Simulation summary

Rb₂KSnF₈ (space group P2/m, #10) by HSE06 => calculated bandgap energy 4.10 eV
Li₆GeBr₈ (space group Fm3̄m, #225) by r²SCAN => E_above_hull 18 meV/atom, cohesive energy Ec 3.09 eV per atom, density 3.69 g/cm3
Cu2CdGeSe3S (space group Cm) by r²SCAN => stiffness coefficient c44 35.2 GPa, stiffness coefficient c55 35.9 GPa, stiffness coefficient c66 16.0 GPa, stiffness coefficient c15 -0.6 GPa, stiffness coefficient c25 0.3 GPa, stiffness coefficient c35 -0.8 GPa
CrSnO(BO3) (space group Pnma) by HSE06 => calculated Eg^dir 3.33 eV, calculated band gap in the presence of spin-orbit coupling 3.31 eV
WCo₅ (space group P6̄2m, #189) by r²SCAN => atomic volume 11.3 Å³/atom
BaHgSe₂ (space group Pmc2₁, #26), barium self-interstitial (Baᵢ), at the allowed chemical potentials that minimize its formation energy by r2SCAN+rVV10 with HSE06 band edges (remark: further charges may be stable) => formation energy with the Fermi level at midgap 1.66 eV
PtIr₂Cu₃ (space group P6̄m2, #187), biaxially strained by +2.25% in the (0001) plane by optB88-vdW (remark: doubtful) => E_strain 18.39 meV/atom
VFeRu2 (space group Fm-3m) by r²SCAN => unscreened intraband plasma energy 3.92 eV, position of the lowest plasmon resonance 9.97 eV, solar-weighted absorptance of an optically thick sample 36 %, visible transmittance T_vis at a film thickness of 10 nm 8 %, average interband contribution to Im(ε) in the 800–2500 nm range 43
WTeSe (space group P6̄m2, #187) by r2SCAN+rVV10 shifted to the HSE06 gap => refractive index at 589 nm (E ⊥ c) 4.47, refractive index for 589 nm light polarised parallel to the c-axis 3.64
TiPd₃Al (space group Cmcm, #63) by r²SCAN (remark: metallic, and in good metals electrons carry most of the heat) => bulk-to-shear modulus ratio 4.52, compressional wave velocity 5.06 km s⁻¹, transverse speed of sound 2.09 km s⁻¹, average speed of sound 2.37 km s⁻¹, Debye temperature (ΘD) 287 K, glass limit of κ_lat 0.85 W/(m·K)
VMoIrPt (space group Pmmm, #47) by r²SCAN => V 3d contribution to N(EF) in states per eV per V atom 0.73, Mo 4d contribution to N(EF) in states per eV per Mo atom 0.65, Ir 5d contribution to N(EF) in states per eV per Ir atom 0.28, Pt 5d contribution to N(EF) in states per eV per Pt atom 0.20
Sc3RuRh2Ga3 (space group P-62m), (10-10) surface, 12.6 Å film by HSE06 (remark: doubtful: it includes the strain energy of another functional's geometry) => surface energy 1.70 J m⁻²
CsLiHg₂Cl₆ (space group R3̄, #148) by r2SCAN+rVV10 => E_above_hull 49 meV/atom, cohesive energy Ec 2.56 eV per atom, density 4.02 g/cm3, formation energy per atom including spin-orbit coupling -1.377 eV per atom
Ca2OsH6 (space group Fm-3m) by r²SCAN => √⟨u²⟩ per Cartesian component for Ca at 298 K 0.086 Å, √⟨u²⟩ per Cartesian component for Os at 298 K 0.067 Å, √⟨u²⟩ per Cartesian component for H at 298 K 0.155 Å
Ge(001)/NiGe(212) heterointerface with S atoms occupying Ge sites, 1.55×10¹⁴/cm² by r²SCAN (remark: a nearly equal site gives another shift; the contact is strongly strained; the reference site may not be converged; an idealized interface; this method failed its lab check) => ΔE_seg (bulk Ge → interface) -1.73 eV, segregation energy from bulk NiGe -0.43 eV, partitioning energy (bulk NiGe minus bulk Ge) -1.30 eV
Ca₂InVO₆ (space group P2₁/c, #14) by r²SCAN => E_above_hull 89 meV/atom, cohesive energy Ec 5.54 eV per atom, density 4.86 g/cm3
Re₆Se₇I₄ (space group R3c, #161) by r2SCAN+rVV10 => E_above_hull 0.0 meV/atom, cohesive energy Ec 4.70 eV per atom, density 7.42 g/cm3, formation energy per atom including spin-orbit coupling -0.390 eV per atom
ordered Hf₀.₅Zr₀.₅O₂ (space group Pc, #7), scandium–lanthanum complex (ScHf–LaHf), alloy in an ordered configuration by r²SCAN (remark: the host may rearrange around La_Hf–Sc_Hf(+1); the host may rearrange around La_Hf(+1)) => Eb (energy released on pairing) for La_Hf⁺¹ + Sc_Hf⁰ ⇌ (La_Hf–Sc_Hf)⁺¹ 0.62 eV
Ti2CS (space group P63/mmc) by r²SCAN => ΔHf -1.43 eV per atom
RuPS (space group P2₁/c, #14), bromine on the sulfur site (BrS), at the allowed chemical potentials that minimize its formation energy by r2SCAN with HSE06 band edges => defect formation energy ΔHD,q (q = +1, EF = EV) 1.65 eV, defect formation energy ΔHD,q (q = 0, EF = EV) 2.49 eV, defect formation energy ΔHD,q (q = -1, EF = EV) 3.60 eV
Cu11Ga (space group Cmmm) by r²SCAN => spectral reflectance R(λ) at 450 nm 58 %, spectral reflectance R(λ) at 550 nm 67 %, spectral reflectance R(λ) at 633 nm 79 %, spectral reflectance R(λ) at 650 nm 83 %
SrLaAsTe (space group R3m, #160) by r2SCAN+rVV10 => rigidity modulus 31.5 GPa, Young's modulus E 78.2 GPa, Poisson's ratio 0.24, density 5.39 g/cm3, bulk modulus B 50.2 GPa, universal anisotropy index (5G_V/GR + KV/KR − 6) 0.72
Tl₂Pt₂O₇ pyrochlore by r²SCAN => stiffness coefficient c11 322 GPa, stiffness coefficient c12 137 GPa, stiffness coefficient c44 94.1 GPa
V₆PdGe (space group Pm3̄, #200) by r²SCAN => Im ε_inter at ħω = 3 eV 19, Im ε_inter at ħω = 5 eV 8.9
LaCoGa₃ (space group I4mm, #107) by PBEsol => bulk elastic modulus 93 GPa
V₂Te₂O₉ (space group P2₁/c, #14), nitrogen on the oxygen site (N_O), crystallographic site 4e, x/a = 0.19, y/b = 0.64, z/c = 0.95 by r2SCAN with HSE06 band edges => (+3/+2) triple donor level above the valence band 1.09 eV, (+3/+2) triple donor level below the conduction band 2.15 eV
Ta₄GaC₂P (space group P6̄m2, #187) by PBEsol => ΔHf -0.72 eV per atom
KCeI₄ (space group C2/m, #12) by r2SCAN+rVV10 => centroid of the occupied I 5p PDOS (E_VBM = 0) -2.19 eV
Mn₂PaNbO₈ (space group P1, #1) by HSE06 => calculated Eg^dir 3.34 eV, calculated band gap in the presence of spin-orbit coupling 3.11 eV
non-crystalline Ta-Nb-B-Pd (23 at.% Nb, 8 at.% B and 7 at.% Pd, balance Ta) by r²SCAN (remark: a learned potential made the glass) => density 13.6 g/cm3
RbOs₂O₈ (space group P1̄, #2) by r2SCAN+rVV10 => site-resolved magnetic moment (Os) 0.16 μ_B
Zr₃Ni₁₂Ga (space group P4/mmm, #123) by r²SCAN => zirconium 4d occupation number per atom 3.3, barycentre of the filled part of the Zr 4d band referenced to the Fermi energy -3.20 eV, nickel 3d occupation number per atom 8.9, barycentre of the filled part of the Ni 3d band referenced to the Fermi energy -2.01 eV, gallium 4s occupation number per atom 1.3, barycentre of the filled part of the Ga 4s band referenced to the Fermi energy -7.47 eV